DFT results

r²SCAN run on PtRuSn₂Ta₂ [I4̄2d, No. 122] finished: Bader volume averaged over Ta sites = 16.1 Å^3, Bader volume averaged over Ru sites = 21.4 Å^3, Bader volume averaged over Pt sites = 24.7 Å^3, Bader volume averaged over Sn sites = 20.4 Å^3
r²SCAN run on Ni₂Sn₂TiZr [Pm, No. 6] finished: Bader volume averaged over Zr sites = 14.8 Å^3, Bader volume averaged over Ti sites = 11.5 Å^3, Bader volume averaged over Ni sites = 17.3 Å^3, Bader volume averaged over Sn sites = 24.0 Å^3
r2SCAN+rVV10 run on HIRb [C2/m, No. 12] finished: Bader volume averaged over Rb sites = 30.8 Å^3, Bader volume averaged over H sites = 10.0 Å^3, Bader volume averaged over I sites = 63.4 Å^3
r²SCAN run on CaSi [Pnma] finished: Bader volume averaged over Ca sites = 15.1 Å^3, Bader volume averaged over Si sites = 32.2 Å^3
r²SCAN run on BaCa₂Cu [P4/mmm, No. 123] finished: Bader volume averaged over Ba sites = 45.4 Å^3, Bader volume averaged over Ca sites = 28.0 Å^3, Bader volume averaged over Cu sites = 41.3 Å^3
r2SCAN+rVV10 run on C₁₃H₁₅CdI₂N₅ [P1̄, No. 2] finished: Bader volume averaged over Cd sites = 19.9 Å^3, Bader volume averaged over C sites = 9.8 Å^3, Bader volume averaged over N sites = 12.2 Å^3, Bader volume averaged over H sites = 6.5 Å^3, Bader volume averaged over I sites = 52.1 Å^3
r²SCAN run on Cu₂In₃Sr [P6/mmm, No. 191] finished: Bader volume averaged over Sr sites = 20.6 Å^3, Bader volume averaged over Cu sites = 18.0 Å^3, Bader volume averaged over In sites = 25.2 Å^3
r²SCAN run on TeTi₂ [I4/mmm, No. 139] finished: Bader volume averaged over Ti sites = 14.0 Å^3, Bader volume averaged over Te sites = 26.7 Å^3